Computed values

SevenNet-l3i5 (machine-learned potential) run on tetragonal CsKO in P4/nmm finished: cell volume V = 175.6 Å³, number of atoms in the cell = 6, volume per atom = 29.27 Å³
DFT-PBEsol run on monoclinic Ca₃La₄Mg₃ in P2/m (remark: doubtful: the cells may differ in a second way, such as a distortion that only some of them made, so their differences needn't come from the stated change) finished: conventional cell volume (10 atoms) = 320.9 Å³, volume per atom = 32.09 Å³
r2SCAN+U run on CdNpO4 in Cmmm finished: unit cell volume = 168.6 Å³, number of formula units Z = 2
DFT-PBE run on monoclinic ordered Ni₂In₁.₅Al₁.₅ in P2/m finished: volume of the conventional unit cell = 160.6 Å³, number of atoms in the cell = 10
MACE-MPA-0 (machine-learned potential) run on monoclinic CaCd₂O₄Zn in Cm finished: unit cell volume = 510.0 Å³, number of formula units Z = 4
DFT-r2SCAN run on tetragonal Al₅Si₃Sr₂ in P4̄m2 finished: unit cell volume = 211.3 Å³, number of formula units Z = 1
HSEsol+SOC run on tetragonal C₅TaTi₄ in I4/m finished: cell volume (Z = 2) = 200.3 Å³
EAM (force field) run on cubic Al₂Ta in Fm3̄m finished: unit cell volume = 262.0 Å³, number of formula units Z = 4, volume per atom = 21.83 Å³
PBE0 run on monoclinic C₂LuO₆Tl in C2/c finished: conventional cell volume = 533.6 Å³, number of atoms in the cell = 40
N12 run on tetragonal MnNbSb in P4/nmm finished: conventional cell volume (6 atoms) = 99.71 Å³
r2SCAN+U+rVV10 run on orthorhombic F₂Mn₂Mo₂O₇ in Imm2 finished: unit cell volume (26 atoms) = 347.4 Å³, volume per atom = 13.36 Å³
DFT (LDA) run on rhombohedral perovskite AlLaO₃ finished: volume of the conventional unit cell (hexagonal axes) = 316.6 Å³, number of atoms in the cell = 30, volume per atom = 10.55 Å³